Computed values

r2SCAN predicts that Ir₂MoO₂₄Sr₇Ti₆ in P1 (remark: the magnetic order is undecided) has a total magnetic moment of 2.0 μB per formula unit.